Crystal	Symmetry	Method	Result
orthorhombic Bi10 Rh9 Zr10	C222	r2SCAN meta-GGA	unit cell volume (58 atoms) 1298 Å³
CdZnSn2Sb4	I-4	r2SCAN+rVV10	unit cell volume 4710 Å³; number of formula units Z 18; volume per atom 32.71 Å³
hexagonal Ca1 Cd1 In10	P6/mmm	DFT-LDA	unit cell volume (12 atoms) 324.7 Å³
cubic Hf(CN2)2 (hafnium carbodiimide)	Pn-3m	r2SCAN+rVV10	unit cell volume 409.8 Å³; number of atoms in the cell 14
L10 PtHg	-	optB86b-vdW	unit cell volume 35.28 Å³; number of atoms in the cell 2
tetragonal Al3 Co4 Ta1	I4/mmm	EAM (force field)	unit cell volume 217.7 Å³; number of atoms in the cell 16
hexagonal C1 N2 Nb2 Ti1	P-6m2	r2SCAN meta-GGA	unit cell volume (Z = 1) 64.31 Å³
orthorhombic ordered Ag2Al0.5Ga0.5	Pmc21	GGA-PBEsol	unit cell volume (12 atoms) 194.9 Å³